First-principles data

[SevenNet-l3i5+D3(BJ) (machine-learned potential)] K2FeGeTe4 (I-42m, #121), uniaxial strain ∥ [001]: -1%: lowest zone-center optical phonon frequency (negative if imaginary) = 37.39 cm^-1
[r²SCAN] NbRhPb (F-43m, #216): lowest zone-center optical phonon frequency (negative if imaginary) = 160.0 cm^-1
[r2SCAN+D3(BJ)] SiO2 (C2221): lowest zone-center optical phonon frequency (negative if imaginary) = 55.36 cm^-1, ⟨ε_∞⟩ = 2.193, static refractive index n(0) averaged over directions = 1.481; vs lab value: SiO2 (amorphous): refractive index = 1.46 (glass); SiO2 (phase not stated): electronic permittivity = 2.3 (from n squared)
[GGA-PBEsol] HgZn5S6 (C222, #21): lowest zone-center optical phonon frequency (negative if imaginary) = 46.79 cm^-1, ⟨ε_∞⟩ = 6.663, directionally averaged lattice thermal conductivity κ_L at 300 K = 6.015 W/m-K, isotopically pure lattice thermal conductivity κ_pure at 300 K, averaged over x, y and z = 6.241 W/m-K, static refractive index n(0) averaged over directions = 2.581
[PET-OMat-S (machine-learned potential)] CuGePAs (R3m, #160): lowest zone-center optical phonon frequency (negative if imaginary) = 63.61 cm^-1
[GGA-PBEsol] Ag2SnPbBr6 (Cm), +2% biaxial strain in the (001) plane: lowest zone-center optical phonon frequency (negative if imaginary) = 12.14 cm^-1, ⟨ε_∞⟩ = 4.661, static refractive index n(0) averaged over directions = 2.159
[vdW-DF3-opt2] ordered GaP0.25As0.25Sb0.5 (Pmm2, #25), uniaxial strain ∥ [010]: -1.5%: lowest zone-center optical phonon frequency (negative if imaginary) = 52.71 cm^-1
[PET-MAD-S 1.6 (machine-learned potential)] B3N2P (I-4m2, #119), at a pressure of 6 GPa: lowest zone-center optical phonon frequency (negative if imaginary) = 377.3 cm^-1